DFT results

Calculations on a fluorine dopant on an oxygen site (F_O) in orthorhombic C₁₉H₂₀O (Cmc2₁) with r²SCAN+rVV10 with HSE06 band edges yield a zero-phonon line for electron capture in charge state +1 of 3.50 eV, a reorganization energy for electron capture by the q = +1 defect of 0.43 eV, a mean energy of the phonons coupled to electron capture by a center of charge +1 of 83 meV, a PL peak position for radiative electron capture by the +1 charge state of 3.07 eV and a FWHM at room temperature of the luminescence from electron capture by a centre of charge +1 of 0.46 eV.

Calculations on a hydrogen interstitial defect (Hᵢ) in monoclinic Rb₄ThMo₄O₁₆ (C2/c) with r²SCAN with HSE06 band edges yield a ZPL for capture of a valence-band hole (initial charge state 0) of 3.33 eV, a Franck–Condon shift for hole capture at charge 0 of 1.20 eV, an average phonon energy ⟨ħω⟩ for hole trapping at a defect of charge 0 of 90 meV, a classical barrier height Eb for nonradiative h⁺ capture at q = 0 of 0.94 eV, a peak photon energy emitted if hole capture by the 0 charge state is radiative of 2.13 eV and a photoluminescence linewidth at room temperature for recombination of a valence-band hole with the defect in charge state 0 of 0.80 eV.

With r²SCAN with HSE06 band edges, we obtain for a nitrogen dopant on an oxygen site (N_O) in weberite-type Ca₂Sb₂O₇ (Wyck. 4e, frac. coords [0, 0.25, 0.85]) a zero-phonon line for electron capture in charge state 0 of 2.00 eV.

Calculations on I on N's site in ThNI (P4/nmm) with r²SCAN+rVV10 with HSE06 band edges yield a ZPL for capture of a valence-band hole (initial charge state +1) of 2.96 eV, a Franck–Condon shift for hole capture at charge +1 of 0.41 eV, an average phonon energy ⟨ħω⟩ for hole trapping at a defect of charge +1 of 37 meV, a classical barrier height Eb for nonradiative h⁺ capture at q = +1 of 4.01 eV, a peak photon energy emitted if hole capture by the +1 charge state is radiative of 2.55 eV and a photoluminescence linewidth at room temperature for recombination of a valence-band hole with the defect in charge state +1 of 0.37 eV.

With r²SCAN+rVV10 with HSE06 band edges, we obtain for Cs vacancy in Cs2TeI6 (Fm-3m) (remark: further charges may be stable) a zero-phonon line for electron capture in charge state 0 of 1.34 eV, a reorganization energy for electron capture by the q = 0 defect of 0.85 eV, a mean energy of the phonons coupled to electron capture by a center of charge 0 of 12 meV, a lower-bound Huang-Rhys factor for capture of an electron by the defect with charge 0 of 71.1 and a configuration-coordinate crossing-point barrier for electron capture by the 0 charge state of 0.07 eV.

Calculations on a chlorine dopant on an oxygen site (Cl_O) in monoclinic AlVO₄ (C2/m) (Wyckoff site 4i, x = 0.14, y = 0, z = 0.01) with r²SCAN with HSE06 band edges (remark: further charges may be stable) yield a ZPL for capture of a valence-band hole (initial charge state 0) of 2.56 eV, a Franck–Condon shift for hole capture at charge 0 of 0.49 eV, an average phonon energy ⟨ħω⟩ for hole trapping at a defect of charge 0 of 91 meV, a lower-bound Huang-Rhys factor for capture of a hole by the defect with charge 0 of 5.4, a classical barrier height Eb for nonradiative h⁺ capture at q = 0 of 2.16 eV and a peak photon energy emitted if hole capture by the 0 charge state is radiative of 2.06 eV.

Calculations on interstitial O in WO3 (P21/c) with r²SCAN with HSE06 band edges yield a zero-phonon line for electron capture in charge state +1 of 1.58 eV, a reorganization energy for electron capture by the q = +1 defect of 1.57 eV, a mean energy of the phonons coupled to electron capture by a center of charge +1 of 72 meV and a configuration-coordinate crossing-point barrier for electron capture by the +1 charge state of 0.00 eV.

Calculations on a magnesium dopant on a scandium site (Mg_Sc) in trigonal CsScMo₂O₈ (P3̄m1) with r²SCAN with HSE06 band edges (remark: further charges may be stable) yield a zero-phonon line for electron capture in charge state 0 of 3.80 eV, a reorganization energy for electron capture by the q = 0 defect of 0.87 eV, a mean energy of the phonons coupled to electron capture by a center of charge 0 of 71 meV, a configuration-coordinate crossing-point barrier for electron capture by the 0 charge state of 2.48 eV, a PL peak position for radiative electron capture by the 0 charge state of 2.93 eV and a FWHM at room temperature of the luminescence from electron capture by a centre of charge 0 of 0.62 eV.

Calculations on a hydrogen interstitial defect (Hᵢ) in tetragonal SrCuTeF (P4/nmm) with r²SCAN with HSE06 band edges yield a zero-phonon line for electron capture in charge state 0 of 1.67 eV, a reorganization energy for electron capture by the q = 0 defect of 0.37 eV, a mean energy of the phonons coupled to electron capture by a center of charge 0 of 68 meV, a configuration-coordinate crossing-point barrier for electron capture by the 0 charge state of 1.15 eV, a PL peak position for radiative electron capture by the 0 charge state of 1.30 eV and a FWHM at room temperature of the luminescence from electron capture by a centre of charge 0 of 0.40 eV.

Calculations on a silicon dopant on an antimony site (Si_Sb) in orthorhombic K₂AgSbS₄ (Pnn2) with r²SCAN+rVV10 with HSE06 band edges (remark: further charges may be stable) yield a zero-phonon line for electron capture in charge state 0 of 1.44 eV, a reorganization energy for electron capture by the q = 0 defect of 0.49 eV, a mean energy of the phonons coupled to electron capture by a center of charge 0 of 37 meV, a lower-bound Huang-Rhys factor for capture of an electron by the defect with charge 0 of 13.2, a configuration-coordinate crossing-point barrier for electron capture by the 0 charge state of 0.47 eV and a PL peak position for radiative electron capture by the 0 charge state of 0.95 eV.

Calculations on a nitrogen dopant on an oxygen site (N_O) in orthorhombic SrLaInO₄ (Pca2₁) (Wyckoff position 4a (0.03, 0.95, 0.69)) with r²SCAN with HSE06 band edges (remark: further charges may be stable) yield a zero-phonon line for electron capture in charge state 0 of 2.51 eV, a mean energy of the phonons coupled to electron capture by a center of charge 0 of 50 meV and a PL peak position for radiative electron capture by the 0 charge state of 1.53 eV.

With r²SCAN with HSE06 band edges, we obtain for a bismuth vacancy (V_Bi) in γ-BiB₃O₆ a zero-phonon line for electron capture in charge state -2 of 2.97 eV, a reorganization energy for electron capture by the q = -2 defect of 1.38 eV, a mean energy of the phonons coupled to electron capture by a center of charge -2 of 109 meV, a configuration-coordinate crossing-point barrier for electron capture by the -2 charge state of 0.46 eV, a PL peak position for radiative electron capture by the -2 charge state of 1.60 eV and a FWHM at room temperature of the luminescence from electron capture by a centre of charge -2 of 0.93 eV.

Calculations on a fluorine dopant on a selenium site (F_Se) in tetragonal Li₈N₂Se (I4₁md) with r²SCAN with HSE06 band edges yield a ZPL for capture of a valence-band hole (initial charge state 0) of 1.76 eV, a Franck–Condon shift for hole capture at charge 0 of 0.64 eV, an average phonon energy ⟨ħω⟩ for hole trapping at a defect of charge 0 of 55 meV, a lower-bound Huang-Rhys factor for capture of a hole by the defect with charge 0 of 11.6, a classical barrier height Eb for nonradiative h⁺ capture at q = 0 of 0.49 eV and a peak photon energy emitted if hole capture by the 0 charge state is radiative of 1.12 eV.

Calculations on antisite arsenic on the gallium sublattice (As_Ga) in luzonite-type In₀.₂₅Ga₀.₇₅As with r²SCAN+rVV10 with HSE06 band edges yield a ZPL for capture of a valence-band hole (initial charge state 0) of 0.67 eV, a Franck–Condon shift for hole capture at charge 0 of 0.10 eV, a peak photon energy emitted if hole capture by the 0 charge state is radiative of 0.57 eV and a photoluminescence linewidth at room temperature for recombination of a valence-band hole with the defect in charge state 0 of 0.17 eV.

Calculations on a palladium interstitial defect (Pdᵢ) in β-Si₃N₄ with DD-RSH-CAM yield a zero-phonon line for electron capture in charge state +1 of 4.06 eV, a mean energy of the phonons coupled to electron capture by a center of charge +1 of 80 meV and a FWHM at room temperature of the luminescence from electron capture by a centre of charge +1 of 0.63 eV.

With r²SCAN+rVV10 with HSE06 band edges, we obtain for a strontium vacancy (V_Sr) in monoclinic Sr₂Si₂Se₅ (P2₁/c) (Wyck. 4e, frac. coords [0.02, 0.16, 0.47]) (remark: further charges may be stable) a zero-phonon line for electron capture in charge state +1 of 2.23 eV, a reorganization energy for electron capture by the q = +1 defect of 0.67 eV, a mean energy of the phonons coupled to electron capture by a center of charge +1 of 20 meV, a lower-bound Huang-Rhys factor for capture of an electron by the defect with charge +1 of 33.2, a configuration-coordinate crossing-point barrier for electron capture by the +1 charge state of 0.92 eV and a PL peak position for radiative electron capture by the +1 charge state of 1.57 eV.